GGA-PBEsol gives MnCuGa2 [P4/mmm] a total spin moment per formula unit of 2.38 μB.
r2SCAN+rVV10 gives Cs3ScAs2 [Ibam] a total spin moment per formula unit of 0.00 μB.